Simulation summary

formula, space group, case, method, remark, calculated bandgap energy [eV]
Mn₂CrSiS₆, R3, -, HISS, -, 0.00
ZnGd₃O, R3̄m, -, hybrid DFT (HSE06), -, 0.00
ScPdZnSn, F4̄3m, -, WC, -, 0.00
LaAu₂Ge₂, I4/mmm, -, DFT (r2SCAN), -, 0.00
Zn₄P₆N₁₂Se, I4̄3m, -, hybrid DFT (HSE06), -, 5.86
YAgO2, R-3m, -, B3PW91, -, 4.17
PtPdCu₆, P4/mmm, -, WC, -, 0.00
B2 CoGa, -, strained +6.75% in shear between [001] and [110], AM05, -, 0.00
LuCo2B2, Fddd, -, HSE12s, -, 0.00
Ca₄H₆BrCl, C2/m, "biaxial ε∥ = +1.5%, (010) plane", HLE16, -, 2.09
TiTaCr₄, F4̄3m, "biaxial ε∥ = +2%, (110) plane", hybrid DFT (HSE06), -, 0.00
Sc₃Al₃C₂O₅, P6₃/mmc, -, DFT (r2SCAN), -, 0.64
LiBa₂Ge₃, Fddd, -, hybrid DFT (HSE06), -, 0.24
K₃Sm₃NpS₈, R3̄m, -, hybrid DFT (HSE06), 4f levels left out, 3.00
In₃Ga₂As₂Sb₃, I4̄m2, -, hybrid DFT (HSE06), -, 0.21
Cs₃KRb₂Te₆, Imm2, -, DFT-LDA, -, 0.49